RbAuI3 (#12) | LAK | unit cell volume: 880.0 Å³ | number of formula units Z: 4 | volume per atom: 44.00 Å³